K3Sb3O8 [P-3m1]
functional: r2SCAN
volume of the unit cell (Z = 1): 241.4 Å³
volume per atom: 17.24 Å³

In₂YBa [P4/mmm]
functional: PET-OMat-S (machine-learned potential)
volume of the unit cell (Z = 1): 129.3 Å³

Al₃YN₄ [Pm-3m]
functional: PET-MAD-S 1.6 (machine-learned potential)
volume of the unit cell (8 atoms): 82.61 Å³
volume per atom: 10.33 Å³

TiNa₂TeO₆ [R3]
functional: HSE06
volume of the unit cell (hexagonal axes, Z = 3): 373.2 Å³